## SrLaIrO6 in P-31c
r²SCAN results
number of electrons in occupied 2p states per O atom: 4.8
occupied O 2p band centre relative to EF: -2.71 eV

## Zr5PtZn4 in P4/mmm
r²SCAN results
number of electrons in occupied 4d states per Zr atom: 3.4
occupied Zr 4d band centre relative to EF: -2.08 eV
number of electrons in occupied 5d states per Pt atom: 8.9
occupied Pt 5d band centre relative to EF: -4.19 eV
number of electrons in occupied 3d states per Zn atom: 9.9
occupied Zn 3d band centre relative to EF: -7.44 eV

## HfZrFe4 in F-43m
r²SCAN results
number of electrons in occupied 5d states per Hf atom: 3.1
occupied Hf 5d band centre relative to EF: -2.36 eV
number of electrons in occupied 4d states per Zr atom: 3.2
occupied Zr 4d band centre relative to EF: -2.38 eV
number of electrons in occupied 3d states per Fe atom: 6.7
occupied Fe 3d band centre relative to EF: -2.54 eV

## Ca3Ag2Si4O14 in C2/c
r²SCAN results
number of electrons in occupied 4d states per Ag atom: 9.1
mean energy of the filled silver 4d states measured from the valence band edge: -3.79 eV
number of electrons in occupied 3p states per Si atom: 0.9
mean energy of the filled silicon 3p states measured from the valence band edge: -4.86 eV
number of electrons in occupied 2p states per O atom: 5.2
mean energy of the filled oxygen 2p states measured from the valence band edge: -3.06 eV

## KPt2Pb2 in C2/m
r²SCAN results
number of electrons in occupied 3p states per K atom: 6.0
occupied K 3p band centre relative to EF: -14.71 eV
number of electrons in occupied 5d states per Pt atom: 9.1
occupied Pt 5d band centre relative to EF: -2.83 eV
number of electrons in occupied 6s states per Pb atom: 1.7
occupied Pb 6s band centre relative to EF: -8.59 eV

## Ba2Mn(PO4)2 in P21/c
r2SCAN+U results
number of electrons in occupied 2p states per O atom: 5.2
mean energy of the filled oxygen 2p states measured from the valence band edge: -3.52 eV

## Y8NTe4Se3 in R-3m
r2SCAN+rVV10 results
number of electrons in occupied 5p states per Te atom: 4.6
occupied Te 5p band centre relative to EF: -4.03 eV
number of electrons in occupied 4p states per Se atom: 4.5
occupied Se 4p band centre relative to EF: -5.28 eV

## La2Pd3Au in Fmmm
r²SCAN results
number of electrons in occupied 5d states per Au atom: 9.6
occupied Au 5d band centre relative to EF: -4.89 eV

## EuPdTl2 in Cmcm
r²SCAN results
number of electrons in occupied 6s states per Tl atom: 1.3
occupied Tl 6s band centre relative to EF: -6.71 eV
number of electrons in occupied 6p states per Tl atom: 1.9
occupied Tl 6p band centre relative to EF: -2.55 eV

## K2CoPt2O6 in C2/m
r2SCAN+U results
number of electrons in occupied 2p states per O atom: 5.0
mean energy of the filled oxygen 2p states measured from the valence band edge: -3.51 eV

## Ca3CuRhO6 in C2/c
r²SCAN results
number of electrons in occupied 3d states per Cu atom: 9.2
mean energy of the filled copper 3d states measured from the valence band edge: -2.84 eV
number of electrons in occupied 4d states per Rh atom: 7.0
mean energy of the filled rhodium 4d states measured from the valence band edge: -3.52 eV
number of electrons in occupied 2p states per O atom: 5.2
mean energy of the filled oxygen 2p states measured from the valence band edge: -3.28 eV

## SrI2-type calcium chloride
r²SCAN results
number of electrons in occupied 3p states per Cl atom: 5.8
mean energy of the filled chlorine 3p states measured from the valence band edge: -1.22 eV